DFT results

compound & symmetry & theory & result \\
\hline
orthorhombic In$_{2}$GaAl$_{4}$As$_{7}$ & Imm2, No. 44 & DFT (PBE) & unit cell volume (Z = 2) 704.2 Å³ \\
cubic zirconium disulphide (ZrS$_{2}$) & Pa$\bar{3}$, No. 205 & PET-OMAD-S (machine-learned potential) & volume of the unit cell 246.7 Å³; number of atoms in the cell 12; volume per atom 20.56 Å³ \\
PbGeSeTe & R3m & PET-MAD-S 1.6 (machine-learned potential) & unit cell volume (hexagonal axes) 354.6 Å³; number of atoms in the cell 12 \\
A15 Ti$_{3}$Au & - & r2SCAN0 & unit cell volume 130.7 Å³; number of atoms in the cell 8 \\
Na2AlH5 & P4/mmm & mBEEF & cell volume (8 atoms) 96.83 Å³ \\
rocksalt silver monochloride & Fm$\bar{3}$m, No. 225 & DFT (PBE) & volume of the conventional unit cell 174.4 Å³; number of atoms in the cell 8; volume per atom 21.80 Å³ \\
monoclinic WTeO$_{6}$ & P2/m, No. 10 & DFT (PBEsol) & conventional cell volume (24 atoms) 354.5 Å³ \\
MgAsS2Br & C2/m & r2SCAN+rVV10 & unit-cell volume 440.6 Å³; number of formula units Z 4; volume per atom 22.03 Å³ \\
trigonal Cd$_{3}$U$_{2}$Cl$_{12}$ & P$\bar{3}$, No. 147 & r2SCAN+rVV10 & unit cell volume 391.9 Å³; number of atoms in the cell 17 \\
hexagonal GdNi$_{5}$ & P6/mmm, No. 191 & DFT (PBEsol) & unit cell volume (6 atoms) 78.64 Å³ \\
monoclinic Gd$_{5}$C$_{2}$Cl$_{9}$ & P2$_{1}$/c, No. 14 & r2SCAN meta-GGA & volume of the conventional unit cell 1703 Å³; number of formula units Z 4 \\
MnAl2S2Se2 & P1 & HSE06 hybrid DFT & unit cell volume (Z = 1) 166.5 Å³ \\
Al4N3As & Pmm2 & PET-OMat-S (machine-learned potential) & cell volume (8 atoms) 103.1 Å³; volume per atom 12.88 Å³ \\
tetragonal Pb$_{3}$SnTe$_{4}$ & P4/mmm, No. 123 & DFT (PBEsol) & unit cell volume (8 atoms) 261.6 Å³ \\
NiAs-type PtSn & P6$_{3}$/mmc, No. 194 & DFT (PBEsol) & unit-cell volume 80.11 Å³; number of atoms in the cell 4; volume per atom 20.03 Å³ \\
MgTi5O10 & P21/m & r2SCAN meta-GGA & unit cell volume (Z = 2) 367.7 Å³ \\
MgYPt2Al2 & P-3m1 & MACE-MPA-0 (machine-learned potential) & unit cell volume 110.2 Å³; number of atoms in the cell 6; volume per atom 18.37 Å³ \\
Na6CdSn2 & C2/m & r2SCAN meta-GGA & unit-cell volume (18 atoms) 519.9 Å³ \\
WC-type tantalum(III) nitride & - & TPSS & unit-cell volume 21.79 Å³; number of formula units Z 1 \\
tetragonal sodium lithium sulfate (NaLiSO$_{4}$) & I$\bar{4}$, No. 82 & DFT-LDA & cell volume V (14 atoms) 178.0 Å³; volume per atom 12.72 Å³ \\
FeCuSe3 & R-3 & DFT (PBEsol) & volume of the conventional unit cell (hexagonal axes, Z = 6) 513.2 Å³ \\
monoclinic Nb$_{6}$Mo & C2/m, No. 12 & MACE-MPA-0 (machine-learned potential) & conventional cell volume 249.4 Å³; number of atoms in the cell 14 \\
Ba2VO3H & Immm & HSE06 hybrid DFT & volume of the conventional unit cell 207.9 Å³; number of atoms in the cell 14; volume per atom 14.85 Å³ \\
hexagonal Mg$_{2}$Ni$_{3}$Ga & P6$_{3}$/mmc, No. 194 & r2SCAN meta-GGA & unit cell volume 161.8 Å³; number of formula units Z 2 \\